Simulation summary

Calculations on WGe4C5 (R3m) with PET-OMAD-S (machine-learned potential) yield a unit cell volume (hexagonal axes, Z = 3) of 362.5 Å³.

Calculations on Hf4MgN2S (No. 187) with SevenNet-0 (machine-learned potential) yield a unit cell volume of 127.4 Å³ and a number of formula units Z of 1.

With DFT (r2SCAN), we obtain for MoAl2 (P6422) a unit cell volume of 136.8 Å³, a number of formula units Z of 3 and a volume per atom of 15.20 Å³.

With OFR2, we obtain for Sr2Zn2In2CdGa3 (C2) a unit cell volume of 448.3 Å³ and a number of atoms in the cell of 20.

Calculations on BeHg3Zn2S6 (Cm) with PET-MAD-S 1.6+D3(BJ) (machine-learned potential) yield a unit cell volume of 512.1 Å³, a number of formula units Z of 2 and a volume per atom of 21.34 Å³.

Calculations on the tantalum gold germanide Ta2Au2Ge (No. 139) with DFT (r2SCAN) yield a unit cell volume (10 atoms) of 169.2 Å³ and a volume per atom of 16.92 Å³.

With DFT (PBE), we obtain for calcium metaniobate (No. 225) a unit cell volume of 493.6 Å³, a number of atoms in the cell of 36 and a volume per atom of 13.71 Å³.

With PET-OMat-S (machine-learned potential), we obtain for Ag4SnBi (P4/mmm) a unit cell volume (6 atoms) of 128.9 Å³.

Calculations on the thallium copper oxide Tl3Cu5O4 (No. 8) with MACE-MPA-0 (machine-learned potential) yield a unit cell volume (24 atoms) of 433.9 Å³.

With DFT (r2SCAN), we obtain for the lithium strontium titanium nitride Li4Sr3Ti2N6 (No. 12) a unit cell volume (30 atoms) of 411.0 Å³ and a volume per atom of 13.70 Å³.

With MACE-MPA-0 (machine-learned potential), we obtain for Ba2ZnCdO2Se2 (No. 6) a unit cell volume (16 atoms) of 388.6 Å³.

With DFT (PBEsol), we obtain for GaAl2AsN2 (No. 156) a unit cell volume of 169.1 Å³ and a number of atoms in the cell of 12.

Calculations on Cs4Sr(SH)3(SeH)3 (No. 161) with hybrid DFT (HSE06) yield a unit cell volume (hexagonal axes, Z = 6) of 3068 Å³.

With DFT (r2SCAN), we obtain for the lithium yttrium aluminum oxide Li2YAlO4 (No. 121) a unit cell volume (16 atoms) of 163.2 Å³.

With hybrid DFT (HSE06), we obtain for YPo (No. 225) a unit cell volume (Z = 4) of 251.1 Å³.

With DFT (r2SCAN), we obtain for Si5As6O25 (No. 1) a unit cell volume (Z = 1) of 478.1 Å³ and a volume per atom of 13.28 Å³.

Calculations on Ba4Bi2Cd2O10(O2) (No. 38) with r2SCAN+rVV10 yield a unit cell volume of 629.2 Å³ and a number of atoms in the cell of 40.

With DFT (r2SCAN), we obtain for CdGa2Te2Se2 (C2) a unit cell volume (14 atoms) of 412.2 Å³ and a volume per atom of 29.45 Å³.

With DFT (r2SCAN), we obtain for Tc3Ge (R-3m) a unit cell volume (hexagonal axes) of 173.6 Å³ and a number of atoms in the cell of 12.

Calculations on A15 Mo3Al (Pm-3n) with PET-MAD (a learned potential that was trained on r2SCAN), at its own relaxed structure and not DFT's yield a unit cell volume (Z = 2) of 121.8 Å³.

With DFT (PBE), we obtain for the Zr-Ti-Cd-Sn compound ZrTi2Cd2Sn2 (No. 69) a unit cell volume (28 atoms) of 580.5 Å³.

With B3PW91, we obtain for zinc cyanamide (No. 166) a unit cell volume (hexagonal axes) of 130.2 Å³, a number of atoms in the cell of 12 and a volume per atom of 10.85 Å³.

Calculations on the europium iron oxide Eu3FeO6 (No. 36) with r2SCAN+U yield a unit cell volume (Z = 4) of 565.6 Å³.

Calculations on the francium potassium chloride FrKCl2 (No. 166) with PET-MAD-S 1.6+D3(BJ) (machine-learned potential) yield a unit cell volume (hexagonal axes) of 447.5 Å³ and a number of atoms in the cell of 12.